formula & symmetry & case & method & net magnetization [μ_B/atom] & observed \\
\hline
Ga$_3$O$_3$N & R-3m & - & r2SCAN+rVV10 & 0.00 & - \\
Mn(HSO$_4$)$_2$·H$_2$O & P2$_1$/c & - & r2SCAN+U+rVV10 & 0.00 & - \\
WMoCr & Amm2 & - & r2SCAN & 0.00 & - \\
Sr$_2$BiScO$_6$ & P2$_1$/c & - & r2SCAN & 0.00 & - \\
LiVSiO$_4$ & Cmcm & - & r2SCAN+U+rVV10 & 0.00 & - \\
SbB$_4$As$_3$O$_{16}$ & R3 & - & r2SCAN & 0.00 & - \\
YVRh$_2$Sb$_2$ & Pmn2$_1$ & - & r2SCAN & 0.00 & - \\
CoPd$_4$Ga$_5$ & P4/mmm & - & PBEsol & 0.07 & - \\
Mn$_2$Fe(CN)$_6$ & P-31m & - & r2SCAN & 0.00 & - \\
RbMgCrF$_6$ & P312 & - & LDA & 0.33 & - \\
L12 Fe$_3$Ge & - & - & AM05 & 1.56 & saturation moment per atom = 1.65 μB (cubic) \\
scheelite GdAsO$_4$ & - & - & PBEsol & 1.17 & - \\
RuBr$_3$ & C2/m & - & r2SCAN & 0.25 & - \\
FeNi$_5$ & C2/m & - & r2SCAN & 1.05 & - \\
Y$_5$Rh$_2$Pd & I4/mcm & - & r2SCAN & 0.07 & - \\
BaMnP & P4/nmm & - & PBEsol & 0.52 & - \\
FeAl$_2$TeO$_8$ & Cmmm & - & r2SCAN+U & 0.00 & - \\
Rb2NaCu2Br6 & C2/m & - & r2SCAN+U+rVV10 & 0.09 & - \\
CoPt$_2$ & Immm & - & r2SCAN & 0.92 & - \\
Nd$_2$MnO$_4$ & I4/mmm & constrained to the Nd$_2$CuO$_4$ lattice & PBEsol+SOC & 1.31 & - \\
Sc$_6$CoPt$_5$ & Cmmm & - & r2SCAN & 0.00 & - \\
CeMnFeGe$_2$ & I-4m2 & - & LDA & 0.48 & - \\
LaPdMnGe$_2$ & I-4m2 & 120° spiral magnetic order & PBEsol & 0.00 & - \\
MgZr$_3$Rh$_2$ & P4mm & - & r2SCAN & 0.17 & - \\
KCu2P2S6 & C2/m & - & r2SCAN+rVV10 & 0.00 & - \\
C$_{30}$H$_{22}$Cl$_4$CuN$_8$O$_4$ & P-1 & - & r2SCAN+rVV10 & 0.01 & - \\
Ni$_{15}$PdAl$_4$ & P4/mmm & - & r2SCAN & 0.31 & - \\
Y2Sn3Sb & Amm2 & - & r2SCAN+rVV10 & 0.00 & - \\
MgW$_2$O$_6$ & Pmn2$_1$ & - & r2SCAN+U+rVV10 & 0.00 & - \\
CuCd$_3$Cl$_8$ & C2/m & - & r2SCAN+U+rVV10 & 0.00 & - \\
Pu$_2$H$_3$Se & P6$_3$/mmc & - & r2SCAN & 1.83 & - \\
Y3MnCo8 & R3m & - & r2SCAN & 1.19 & - \\